Task: estimate the r2SCAN+U result for a random alloy of Ni0.667Co2.333V2O8 [Cmce].
Answer: mixing energy 0.4 meV atom⁻¹, mixing enthalpy interaction parameter 0.010 eV per shared site, net magnetic spin moment μ_spin 0.59 μB per atom, density ρ 4.73 g/cc and relative volume of mixing ΔV_mix/V_Vegard 0.0 %

Q: What does DFT-r2SCAN give for a randomly substituted solid solution of Al3.5Ru0.5C3 [R-3m, rhombohedral]?
A: The mixing energy is 116.5 meV atom⁻¹, the mixing enthalpy interaction parameter is 1.865 eV per shared site, the net magnetic spin moment μ_spin is 0.03 μB per atom, the density ρ is 3.71 g/cc and the relative volume of mixing ΔV_mix/V_Vegard is 0.8 %.